DFT results

r²SCAN predicts that V11Fe [Immm, #71] has a DOS at EF of 1.20 per eV per atom.

r²SCAN gives SrPdIn5 [P4/mmm] a DOS at EF of 0.37 per eV per atom.

r2SCAN+rVV10 predicts that BaCd2SbAs [P3m1, #156] has a DOS at EF of 0.004 per eV per atom.

r²SCAN predicts that Sc2Fe3Al9 [C2/c, #15] has a DOS at EF of 0.46 per eV per atom.